Within r2SCAN, TiTaC2 (P4/mmm) is found to have a superconducting gap parameter Δ of 0.43 meV, a relative spread of SC gap values of 59 %, a London length λL of 38 nm, a coherence length of 250 nm, a phonon-enhanced Sommerfeld coefficient of 4.0 mJ/(K² mol of formula units) and a Fermi-level density of states g(EF) summed over spin of 0.28 per eV per atom.
Within r2SCAN, Ir5Sn7 (I4mm) is found to have a superconducting gap parameter Δ of 0.026 meV, a London length λL of 86 nm, a coherence length of 2300 nm, a phonon-enhanced Sommerfeld coefficient of 14 mJ/(K² mol of formula units), a Fermi-level density of states g(EF) summed over spin of 0.35 per eV per atom and a plasma frequency ωp of 2.7 eV.